DFT results

## BaHI (barium hydride iodide) (space group P4/nmm, No. 129), mobile holes (h⁺)
r2SCAN with spin–orbit coupling results
Seebeck coefficient at 600 K and a carrier concentration of 1e+18 cm⁻³: 562 uV/K
Seebeck coefficient at 600 K and a carrier concentration of 1e+19 cm⁻³: 365 uV/K
Seebeck coefficient at 600 K and a carrier concentration of 1e+20 cm⁻³: 187 uV/K
Seebeck coefficient at 600 K and a carrier concentration of 1e+21 cm⁻³: 92 uV/K

## InGaAlSb3 (space group Imm2), electrons
HSE06 with spin–orbit coupling results
Seebeck coefficient at 600 K and a carrier concentration of 1e+18 cm⁻³: -355 uV/K
Seebeck coefficient at 600 K and a carrier concentration of 1e+19 cm⁻³: -238 uV/K
Seebeck coefficient at 600 K and a carrier concentration of 1e+20 cm⁻³: -149 uV/K

## AgYTe2 (space group P-42_1m, No. 113), mobile holes (h⁺)
r2SCAN with spin–orbit coupling results
remark: The undoped crystal's own electrons and holes change the coefficient by 10 μV/K or more up to 10¹⁸ per cm³ at 900 K, and the second set's often at heavier doping and lower temperature too. Those values hang on the gap, and on giving electrons and holes the same relaxation time. r2SCAN usually makes a gap too narrow. HSE06 gives these bands a gap of 1.38 eV
Seebeck coefficient at 600 K and a carrier concentration of 1e+18 cm⁻³: 554 uV/K
Seebeck coefficient at 600 K and a carrier concentration of 1e+19 cm⁻³: 359 uV/K
Seebeck coefficient at 600 K and a carrier concentration of 1e+20 cm⁻³: 183 uV/K
Seebeck coefficient at 600 K and a carrier concentration of 1e+21 cm⁻³: 76 uV/K

## ZnWO4 (zinc tungsten oxide) (space group P2_1/c, No. 14), mobile holes (h⁺)
HSE06 with spin–orbit coupling results
Seebeck coefficient at 600 K and a carrier concentration of 1e+18 cm⁻³: 573 uV/K
Seebeck coefficient at 600 K and a carrier concentration of 1e+19 cm⁻³: 377 uV/K
Seebeck coefficient at 600 K and a carrier concentration of 1e+20 cm⁻³: 197 uV/K
Seebeck coefficient at 600 K and a carrier concentration of 1e+21 cm⁻³: 97 uV/K

## SbS (space group P-3m1, No. 164), n-type conduction
HSE06 with spin–orbit coupling results
Seebeck coefficient at 600 K and a carrier concentration of 1e+18 cm⁻³: -34 uV/K
Seebeck coefficient at 600 K and a carrier concentration of 1e+19 cm⁻³: -40 uV/K
Seebeck coefficient at 600 K and a carrier concentration of 1e+20 cm⁻³: -43 uV/K

## GaSr2SbO6 (space group I4/m, No. 87), n-type conduction
r2SCAN with spin–orbit coupling results
Seebeck coefficient at 600 K and a carrier concentration of 1e+18 cm⁻³: -429 uV/K
Seebeck coefficient at 600 K and a carrier concentration of 1e+19 cm⁻³: -236 uV/K
Seebeck coefficient at 600 K and a carrier concentration of 1e+20 cm⁻³: -83 uV/K

## GaCdAsS (space group R3m, No. 160), mobile holes (h⁺)
HSE06 with spin–orbit coupling results
Seebeck coefficient at 600 K and a carrier concentration of 1e+18 cm⁻³: 509 uV/K
Seebeck coefficient at 600 K and a carrier concentration of 1e+19 cm⁻³: 319 uV/K
Seebeck coefficient at 600 K and a carrier concentration of 1e+20 cm⁻³: 169 uV/K
Seebeck coefficient at 600 K and a carrier concentration of 1e+21 cm⁻³: 64 uV/K

## AlInCu2Te4 (space group I-4, No. 82), mobile holes (h⁺)
r2SCAN with spin–orbit coupling results
remark: The undoped crystal's own electrons and holes change the coefficient by 10 μV/K or more up to 10¹⁸ per cm³ at 900 K, and the second set's often at heavier doping and lower temperature too. Those values hang on the gap, and on giving electrons and holes the same relaxation time. r2SCAN usually makes a gap too narrow. HSE06 gives these bands a gap of 1.34 eV
Seebeck coefficient at 600 K and a carrier concentration of 1e+18 cm⁻³: 564 uV/K
Seebeck coefficient at 600 K and a carrier concentration of 1e+19 cm⁻³: 368 uV/K
Seebeck coefficient at 600 K and a carrier concentration of 1e+20 cm⁻³: 187 uV/K
Seebeck coefficient at 600 K and a carrier concentration of 1e+21 cm⁻³: 75 uV/K

## cadmium metagermanate ilmenite (space group R-3, No. 148), n-type conduction
HSE06 with spin–orbit coupling results
Seebeck coefficient at 600 K and a carrier concentration of 1e+18 cm⁻³: -402 uV/K
Seebeck coefficient at 600 K and a carrier concentration of 1e+19 cm⁻³: -212 uV/K
Seebeck coefficient at 600 K and a carrier concentration of 1e+20 cm⁻³: -69 uV/K

## AgHg2InTe4 (space group I-42m), electrons
r2SCAN with spin–orbit coupling results
remark: The undoped crystal's own electrons and holes change the coefficient by 10 μV/K or more up to 10¹⁸ per cm³ at 300 K, up to 10¹⁸ at 600 K and up to 10¹⁹ at 900 K, and the second set's often at heavier doping and lower temperature too. Those values hang on the gap, and on giving electrons and holes the same relaxation time. r2SCAN usually makes a gap too narrow. HSE06 gives these bands a gap of 0.25 eV
Seebeck coefficient at 600 K and a carrier concentration of 1e+18 cm⁻³: -74 uV/K
Seebeck coefficient at 600 K and a carrier concentration of 1e+19 cm⁻³: -81 uV/K

## cubic perovskite strontium metasilicate, mobile holes (h⁺)
HSE06 with spin–orbit coupling results
Seebeck coefficient at 600 K and a carrier concentration of 1e+18 cm⁻³: 778 uV/K
Seebeck coefficient at 600 K and a carrier concentration of 1e+19 cm⁻³: 580 uV/K
Seebeck coefficient at 600 K and a carrier concentration of 1e+20 cm⁻³: 382 uV/K
Seebeck coefficient at 600 K and a carrier concentration of 1e+21 cm⁻³: 194 uV/K

## ZnAg2O4 (space group I4_1/a, No. 88), n-type conduction
HSE06 with spin–orbit coupling results
Seebeck coefficient at 600 K and a carrier concentration of 1e+18 cm⁻³: -815 uV/K
Seebeck coefficient at 600 K and a carrier concentration of 1e+19 cm⁻³: -616 uV/K
Seebeck coefficient at 600 K and a carrier concentration of 1e+20 cm⁻³: -418 uV/K
Seebeck coefficient at 600 K and a carrier concentration of 1e+21 cm⁻³: -214 uV/K

## LaInOSe2 (space group P4/nmm), electrons
r2SCAN with spin–orbit coupling results
remark: The undoped crystal's own electrons and holes change the coefficient by 10 μV/K or more up to 10¹⁸ per cm³ at 900 K, and the second set's often at heavier doping and lower temperature too. Those values hang on the gap, and on giving electrons and holes the same relaxation time. r2SCAN usually makes a gap too narrow. HSE06 gives these bands a gap of 1.59 eV
Seebeck coefficient at 600 K and a carrier concentration of 1e+18 cm⁻³: -600 uV/K
Seebeck coefficient at 600 K and a carrier concentration of 1e+19 cm⁻³: -402 uV/K
Seebeck coefficient at 600 K and a carrier concentration of 1e+20 cm⁻³: -213 uV/K
Seebeck coefficient at 600 K and a carrier concentration of 1e+21 cm⁻³: -103 uV/K

## Li2PO2N (space group Cmc2_1, No. 36), mobile holes (h⁺)
r2SCAN with spin–orbit coupling results
remark: The holes are so heavy that they may hop rather than move in bands, which the calculation assumes
Seebeck coefficient at 600 K and a carrier concentration of 1e+18 cm⁻³: 891 uV/K
Seebeck coefficient at 600 K and a carrier concentration of 1e+19 cm⁻³: 693 uV/K
Seebeck coefficient at 600 K and a carrier concentration of 1e+20 cm⁻³: 494 uV/K
Seebeck coefficient at 600 K and a carrier concentration of 1e+21 cm⁻³: 297 uV/K

## Hf2Sr2BaO7 (space group I4/mmm, No. 139), n-type conduction
r2SCAN with spin–orbit coupling results
Seebeck coefficient at 600 K and a carrier concentration of 1e+18 cm⁻³: -549 uV/K
Seebeck coefficient at 600 K and a carrier concentration of 1e+19 cm⁻³: -352 uV/K
Seebeck coefficient at 600 K and a carrier concentration of 1e+20 cm⁻³: -162 uV/K
Seebeck coefficient at 600 K and a carrier concentration of 1e+21 cm⁻³: -46 uV/K

## Al2Sr3As4 (space group C2/c, No. 15), n-type conduction
r2SCAN with spin–orbit coupling results
Seebeck coefficient at 600 K and a carrier concentration of 1e+18 cm⁻³: -626 uV/K
Seebeck coefficient at 600 K and a carrier concentration of 1e+19 cm⁻³: -430 uV/K
Seebeck coefficient at 600 K and a carrier concentration of 1e+20 cm⁻³: -246 uV/K
Seebeck coefficient at 600 K and a carrier concentration of 1e+21 cm⁻³: -107 uV/K

## Li3Ba2TaN4 (space group C2/c), electrons
HSE06 with spin–orbit coupling results
Seebeck coefficient at 600 K and a carrier concentration of 1e+18 cm⁻³: -711 uV/K
Seebeck coefficient at 600 K and a carrier concentration of 1e+19 cm⁻³: -512 uV/K
Seebeck coefficient at 600 K and a carrier concentration of 1e+20 cm⁻³: -316 uV/K

## MgIn2Se4 (magnesium indium selenide) (space group R-3m, No. 166), n-type conduction
r2SCAN with spin–orbit coupling results
remark: The undoped crystal's own electrons and holes change the coefficient by 10 μV/K or more up to 10¹⁸ per cm³ at 900 K, and the second set's often at heavier doping and lower temperature too. Those values hang on the gap, and on giving electrons and holes the same relaxation time. r2SCAN usually makes a gap too narrow. HSE06 gives these bands a gap of 1.17 eV
Seebeck coefficient at 600 K and a carrier concentration of 1e+18 cm⁻³: -337 uV/K
Seebeck coefficient at 600 K and a carrier concentration of 1e+19 cm⁻³: -157 uV/K
Seebeck coefficient at 600 K and a carrier concentration of 1e+20 cm⁻³: -49 uV/K

## Mg3PN (space group P4/mbm, No. 127), n-type conduction
r2SCAN with spin–orbit coupling results
Seebeck coefficient at 600 K and a carrier concentration of 1e+18 cm⁻³: -529 uV/K
Seebeck coefficient at 600 K and a carrier concentration of 1e+19 cm⁻³: -333 uV/K
Seebeck coefficient at 600 K and a carrier concentration of 1e+20 cm⁻³: -159 uV/K
Seebeck coefficient at 600 K and a carrier concentration of 1e+21 cm⁻³: -62 uV/K

## TlSb4F13 (space group I-4, No. 82), n-type conduction
HSE06 with spin–orbit coupling results
Seebeck coefficient at 600 K and a carrier concentration of 1e+18 cm⁻³: -663 uV/K
Seebeck coefficient at 600 K and a carrier concentration of 1e+19 cm⁻³: -465 uV/K
Seebeck coefficient at 600 K and a carrier concentration of 1e+20 cm⁻³: -275 uV/K
Seebeck coefficient at 600 K and a carrier concentration of 1e+21 cm⁻³: -121 uV/K

## Ag2HgSiTeSe3 (space group Cm), holes
r2SCAN with spin–orbit coupling results
remark: The undoped crystal's own electrons and holes change the coefficient by 10 μV/K or more up to 10¹⁹ per cm³ at 600 K and up to 10²⁰ at 900 K, and the second set's often at heavier doping and lower temperature too. Those values, of which some even have their sign reversed, hang on the gap, and on giving electrons and holes the same relaxation time. r2SCAN usually makes a gap too narrow. HSE06 gives these bands a gap of 0.81 eV
Seebeck coefficient at 600 K and a carrier concentration of 1e+18 cm⁻³: -60 uV/K
Seebeck coefficient at 600 K and a carrier concentration of 1e+19 cm⁻³: 404 uV/K
Seebeck coefficient at 600 K and a carrier concentration of 1e+20 cm⁻³: 273 uV/K
Seebeck coefficient at 600 K and a carrier concentration of 1e+21 cm⁻³: 92 uV/K

## Hg2CuBS4 (space group I-4, No. 82), mobile holes (h⁺)
r2SCAN with spin–orbit coupling results
remark: The undoped crystal's own electrons and holes change the coefficient by 10 μV/K or more up to 10¹⁹ per cm³ at 600 K and up to 10²⁰ at 900 K, and the second set's often at heavier doping and lower temperature too. Those values, of which some even have their sign reversed, hang on the gap, and on giving electrons and holes the same relaxation time. r2SCAN usually makes a gap too narrow. HSE06 gives these bands a gap of 1.27 eV
Seebeck coefficient at 600 K and a carrier concentration of 1e+18 cm⁻³: 131 uV/K
Seebeck coefficient at 600 K and a carrier concentration of 1e+19 cm⁻³: 507 uV/K
Seebeck coefficient at 600 K and a carrier concentration of 1e+20 cm⁻³: 331 uV/K
Seebeck coefficient at 600 K and a carrier concentration of 1e+21 cm⁻³: 168 uV/K

## Li4Be3P3O12Cl sodalite, n-type conduction
HSE06 with spin–orbit coupling results
Seebeck coefficient at 600 K and a carrier concentration of 1e+18 cm⁻³: -508 uV/K
Seebeck coefficient at 600 K and a carrier concentration of 1e+19 cm⁻³: -312 uV/K
Seebeck coefficient at 600 K and a carrier concentration of 1e+20 cm⁻³: -136 uV/K

## DySb (dysprosium monoantimonide) (space group Fm-3m, No. 225), n-type conduction
r2SCAN with spin–orbit coupling results
remark: The undoped crystal's own electrons and holes change the coefficient by 10 μV/K or more up to 10²⁰ per cm³ at 300 K, up to 10²¹ at 600 K and up to 10²¹ at 900 K, and the second set's often at heavier doping and lower temperature too. Those values hang on the overlap, and on giving electrons and holes the same relaxation time. r2SCAN can close a real gap. In the DFT code and without spin-orbit coupling, HSE06 gives these bands no gap
Seebeck coefficient at 600 K and a carrier concentration of 1e+18 cm⁻³: -13 uV/K
Seebeck coefficient at 600 K and a carrier concentration of 1e+19 cm⁻³: -13 uV/K
Seebeck coefficient at 600 K and a carrier concentration of 1e+20 cm⁻³: -14 uV/K
Seebeck coefficient at 600 K and a carrier concentration of 1e+21 cm⁻³: -19 uV/K

## chalcopyrite silver selenogallate, mobile holes (h⁺)
HSE06 with spin–orbit coupling results
Seebeck coefficient at 600 K and a carrier concentration of 1e+18 cm⁻³: 579 uV/K
Seebeck coefficient at 600 K and a carrier concentration of 1e+19 cm⁻³: 385 uV/K
Seebeck coefficient at 600 K and a carrier concentration of 1e+20 cm⁻³: 214 uV/K
Seebeck coefficient at 600 K and a carrier concentration of 1e+21 cm⁻³: 101 uV/K

## AuRbF6 (space group R-3, No. 148), mobile holes (h⁺)
r2SCAN with spin–orbit coupling results
remark: The holes are so heavy that they may hop rather than move in bands, which the calculation assumes
Seebeck coefficient at 600 K and a carrier concentration of 1e+18 cm⁻³: 851 uV/K
Seebeck coefficient at 600 K and a carrier concentration of 1e+19 cm⁻³: 652 uV/K
Seebeck coefficient at 600 K and a carrier concentration of 1e+20 cm⁻³: 454 uV/K
Seebeck coefficient at 600 K and a carrier concentration of 1e+21 cm⁻³: 251 uV/K

## SnAuSm (space group P6_3mc, No. 186), mobile holes (h⁺)
HSE06 results
Seebeck coefficient at 600 K and a carrier concentration of 1e+18 cm⁻³: -18 uV/K
Seebeck coefficient at 600 K and a carrier concentration of 1e+19 cm⁻³: -17 uV/K
Seebeck coefficient at 600 K and a carrier concentration of 1e+20 cm⁻³: -8 uV/K

## YBiO4 (space group P21/c), holes
r2SCAN with spin–orbit coupling results
remark: The undoped crystal's own electrons and holes change the coefficient by 10 μV/K or more up to 10¹⁸ per cm³ at 900 K, and the second set's often at heavier doping and lower temperature too. Those values hang on the gap, and on giving electrons and holes the same relaxation time. r2SCAN usually makes a gap too narrow. HSE06 gives these bands a gap of 2.29 eV; The holes are so heavy that they may hop rather than move in bands, which the calculation assumes
Seebeck coefficient at 600 K and a carrier concentration of 1e+18 cm⁻³: 798 uV/K
Seebeck coefficient at 600 K and a carrier concentration of 1e+19 cm⁻³: 600 uV/K
Seebeck coefficient at 600 K and a carrier concentration of 1e+20 cm⁻³: 402 uV/K
Seebeck coefficient at 600 K and a carrier concentration of 1e+21 cm⁻³: 207 uV/K

## In2Te2S (space group Imm2), electrons
r2SCAN with spin–orbit coupling results
Seebeck coefficient at 600 K and a carrier concentration of 1e+18 cm⁻³: -415 uV/K
Seebeck coefficient at 600 K and a carrier concentration of 1e+19 cm⁻³: -246 uV/K
Seebeck coefficient at 600 K and a carrier concentration of 1e+20 cm⁻³: -163 uV/K
Seebeck coefficient at 600 K and a carrier concentration of 1e+21 cm⁻³: -70 uV/K

## BaGe2S5 (space group Fd-3m), holes
HSE06 with spin–orbit coupling results
Seebeck coefficient at 600 K and a carrier concentration of 1e+18 cm⁻³: 691 uV/K
Seebeck coefficient at 600 K and a carrier concentration of 1e+19 cm⁻³: 493 uV/K
Seebeck coefficient at 600 K and a carrier concentration of 1e+20 cm⁻³: 296 uV/K
Seebeck coefficient at 600 K and a carrier concentration of 1e+21 cm⁻³: 114 uV/K

## Ge3Si13 (space group P1, No. 1), mobile holes (h⁺)
HSE06 with spin–orbit coupling results
Seebeck coefficient at 600 K and a carrier concentration of 1e+18 cm⁻³: 592 uV/K
Seebeck coefficient at 600 K and a carrier concentration of 1e+19 cm⁻³: 395 uV/K
Seebeck coefficient at 600 K and a carrier concentration of 1e+20 cm⁻³: 208 uV/K
Seebeck coefficient at 600 K and a carrier concentration of 1e+21 cm⁻³: 58 uV/K

## In2TeS5 (space group P1, No. 1), mobile holes (h⁺)
HSE06 with spin–orbit coupling results
Seebeck coefficient at 600 K and a carrier concentration of 1e+18 cm⁻³: 750 uV/K
Seebeck coefficient at 600 K and a carrier concentration of 1e+19 cm⁻³: 552 uV/K
Seebeck coefficient at 600 K and a carrier concentration of 1e+20 cm⁻³: 355 uV/K
Seebeck coefficient at 600 K and a carrier concentration of 1e+21 cm⁻³: 166 uV/K